| Crystal | Space group | Functional | Result |
|---|---|---|---|
| monoclinic Ba<sub>4</sub>Cu<sub>2</sub>O<sub>7</sub> | #14 | r2SCAN | valence-band Fröhlich constant 3.83; polaronic binding energy of a hole 165 meV; m* (hole polaron) 12 m0; mean longitudinal optical phonon energy 41 meV |
| fergusonite lutetium orthotantalate | #15 | r2SCAN | valence-band Fröhlich constant 4.12; polaronic binding energy of a hole 295 meV; mean longitudinal optical phonon energy 67 meV |